[r2SCAN meta-GGA] Ca2YAu2 (P4/mbm) (remark: metallic, and in good metals electrons carry most of the heat): Pugh ratio (K/G) = 2.46, longitudinal sound velocity = 3.46 km/s, transverse elastic wave velocity vt = 1.78 km/s, average sound velocity = 1.99 km/s, Debye temperature = 199 K, κ_min = 0.44 W m⁻¹ K⁻¹
[r2SCAN meta-GGA] Y3Pt4In4 (Immm) (remark: metallic, and in good metals electrons carry most of the heat): Pugh ratio (K/G) = 3.73, longitudinal sound velocity = 3.80 km/s, transverse elastic wave velocity vt = 1.69 km/s, average sound velocity = 1.91 km/s, Debye temperature = 203 K, κ_min = 0.51 W m⁻¹ K⁻¹
[r2SCAN meta-GGA] In2Nb3Cl9 (C2/m): Pugh ratio (K/G) = 2.41, longitudinal sound velocity = 2.31 km/s, transverse elastic wave velocity vt = 1.19 km/s, average sound velocity = 1.34 km/s, Debye temperature = 134 K, κ_min = 0.30 W m⁻¹ K⁻¹
[r2SCAN meta-GGA] LaTiPO (P4/nmm) (remark: metallic, and in good metals electrons carry most of the heat): Pugh ratio (K/G) = 2.09, longitudinal sound velocity = 5.33 km/s, transverse elastic wave velocity vt = 2.88 km/s, average sound velocity = 3.21 km/s, Debye temperature = 359 K, κ_min = 0.87 W m⁻¹ K⁻¹
[r2SCAN meta-GGA] La2MnScS5 (Cmc21) (remark: metallic, and in good metals electrons carry most of the heat): Pugh ratio (K/G) = 2.05, longitudinal sound velocity = 5.18 km/s, transverse elastic wave velocity vt = 2.82 km/s, average sound velocity = 3.15 km/s, Debye temperature = 336 K, κ_min = 0.77 W m⁻¹ K⁻¹
[r2SCAN meta-GGA] Y2AgAl (Pmma) (remark: metallic, and in good metals electrons carry most of the heat): Pugh ratio (K/G) = 2.26, longitudinal sound velocity = 4.44 km/s, transverse elastic wave velocity vt = 2.34 km/s, average sound velocity = 2.62 km/s, Debye temperature = 271 K, κ_min = 0.62 W m⁻¹ K⁻¹
[r2SCAN meta-GGA] W4SiB (P4/mcc) (remark: metallic, and in good metals electrons carry most of the heat): Pugh ratio (K/G) = 1.97, longitudinal sound velocity = 5.77 km/s, transverse elastic wave velocity vt = 3.17 km/s, average sound velocity = 3.54 km/s, Debye temperature = 444 K, κ_min = 1.2 W m⁻¹ K⁻¹
[r2SCAN meta-GGA] LaYSc6 (P-6m2) (remark: metallic, and in good metals electrons carry most of the heat): Pugh ratio (K/G) = 1.69, longitudinal sound velocity = 4.73 km/s, transverse elastic wave velocity vt = 2.72 km/s, average sound velocity = 3.02 km/s, Debye temperature = 298 K, κ_min = 0.62 W m⁻¹ K⁻¹
[r2SCAN meta-GGA] Zr2Si2TeS (P4mm) (remark: metallic, and in good metals electrons carry most of the heat): Pugh ratio (K/G) = 1.20, longitudinal sound velocity = 5.28 km/s, transverse elastic wave velocity vt = 3.32 km/s, average sound velocity = 3.65 km/s, Debye temperature = 401 K, κ_min = 0.90 W m⁻¹ K⁻¹
[r2SCAN meta-GGA] Th2Mn12P7 (P-6) (remark: metallic, and in good metals electrons carry most of the heat): Pugh ratio (K/G) = 1.24, longitudinal sound velocity = 5.22 km/s, transverse elastic wave velocity vt = 3.25 km/s, average sound velocity = 3.59 km/s, Debye temperature = 437 K, κ_min = 1.1 W m⁻¹ K⁻¹
[r2SCAN meta-GGA] Hf2Rh9Sn (P4/mmm) (remark: metallic, and in good metals electrons carry most of the heat): Pugh ratio (K/G) = 2.10, longitudinal sound velocity = 5.44 km/s, transverse elastic wave velocity vt = 2.93 km/s, average sound velocity = 3.27 km/s, Debye temperature = 395 K, κ_min = 1.0 W m⁻¹ K⁻¹
[r2SCAN meta-GGA] Pt8Ag (P-31m) (remark: metallic, and in good metals electrons carry most of the heat): Pugh ratio (K/G) = 3.83, longitudinal sound velocity = 4.11 km/s, transverse elastic wave velocity vt = 1.81 km/s, average sound velocity = 2.04 km/s, Debye temperature = 244 K, κ_min = 0.69 W m⁻¹ K⁻¹
[r2SCAN meta-GGA] Nb4ZnC2 (Cmcm) (remark: metallic, and in good metals electrons carry most of the heat): Pugh ratio (K/G) = 1.95, longitudinal sound velocity = 6.84 km/s, transverse elastic wave velocity vt = 3.78 km/s, average sound velocity = 4.21 km/s, Debye temperature = 521 K, κ_min = 1.4 W m⁻¹ K⁻¹
[r2SCAN meta-GGA] Ta4WMn (P4/mmm) (remark: metallic, and in good metals electrons carry most of the heat): Pugh ratio (K/G) = 2.72, longitudinal sound velocity = 4.62 km/s, transverse elastic wave velocity vt = 2.30 km/s, average sound velocity = 2.58 km/s, Debye temperature = 302 K, κ_min = 0.80 W m⁻¹ K⁻¹
[r2SCAN meta-GGA] Sr2AgGe3 (Fmmm) (remark: metallic, and in good metals electrons carry most of the heat): Pugh ratio (K/G) = 1.40, longitudinal sound velocity = 4.40 km/s, transverse elastic wave velocity vt = 2.66 km/s, average sound velocity = 2.94 km/s, Debye temperature = 298 K, κ_min = 0.63 W m⁻¹ K⁻¹
[r2SCAN meta-GGA] magnesite (MgCO3): Pugh ratio (K/G) = 1.64, longitudinal sound velocity = 8.40 km/s, transverse elastic wave velocity vt = 4.87 km/s, average sound velocity = 5.41 km/s, Debye temperature = 766 K, κ_min = 2.3 W m⁻¹ K⁻¹; vs measured: longitudinal speed of sound 8.2 km/s (magnesite), transverse speed of sound 4.751 km/s (calcite type, 298 K, Hill average of single-crystal stiffnesses, ultrasonic pulse), Debye temperature 746.8 K (single crystal, 298 K, from elastic constants, Hill average from single-crystal elastic constants, ultrasonic pulse)